Calculated properties

Compound & Symmetry & System & Theory & Remark & Result \\
\hline
monoclinic Ni(H$_2$PO$_4$)$_2$·2H$_2$O & P2$_1$/c & - & r2SCAN+U+rVV10 & - & Bader partial charge averaged over Ni sites 1.45 e; Bader partial charge averaged over H sites 0.66 e; Bader partial charge averaged over P sites 3.88 e; Bader partial charge averaged over O sites -1.45 e \\
beta-AgO$_3$V & Cm & Va$_{O}$ defect, Wyckoff position 2a (0.43, 0, 0.85) & HSE06 hybrid DFT & - & ε(+2/+1) − E$_v$ 1.03 eV; E$_c$ − ε(+2/+1) 1.82 eV; ε(+1/-1) − E$_v$ 2.27 eV; E$_c$ − ε(+1/-1) 0.58 eV \\
tetragonal Ag$_2$GeHgS$_4$ & I$\bar{4}$2m & - & PBEsol+D3(BJ) & doubtful: it includes the strain energy of another functional's geometry & E$_{form}$ -0.3 eV/atom \\
BaCuGaF6 & C2 & - & r2SCAN meta-GGA & - & Ba-site V$_{zz}$ -4.10 ×10²¹ V/m²; η of the EFG at Ba 0.26; Ba quadrupolar coupling constant C$_Q$ (absolute value) 23.4 MHz; Ba NQR frequency ν$_{NQR}$ (highest line) 11.8 MHz; Cu-site V$_{zz}$ -5.01 ×10²¹ V/m²; η of the EFG at Cu 0.40 \\
Zr4GaSnN2 & P-6m2 & - & r2SCAN meta-GGA & - & average interband dielectric loss factor ε″ over the 800–2500 nm band 30 \\
TaPd2Pt & P4/mmm & on the lattice of VPd2Pt & MACE-MPA-0 (machine-learned potential) & - & lowest q = 0 optical phonon frequency ν$_{opt}$ (minus sign if imaginary) 104.2 cm^-1 \\
triclinic AuO$_3$Se & P$\bar{1}$ & - & r2SCAN+rVV10 & - & bulk modulus B 25 GPa \\
monoclinic Ag$_6$Mn$_2$Pd$_3$ & C2/m & - & PET-OMat-S (machine-learned potential) & - & Debye temperature from elastic wave velocities 259.4 K \\